{"compound": "SrWO2N", "space_group": "P1", "method": "DFT (r2SCAN)", "Sr 4d partial density of states at the Fermi level per eV per Sr atom": 0.028, "W 5d partial density of states at the Fermi level per eV per W atom": 0.55, "O 2p partial density of states at the Fermi level per eV per O atom": 0.054, "N 2p partial density of states at the Fermi level per eV per N atom": 0.055}